With MACE-MPA-0 (machine-learned potential), we obtain for LaTiZr6 in #187 a unit cell volume of 188.9 Å³, a number of atoms in the cell of 8 and a volume per atom of 23.61 Å³.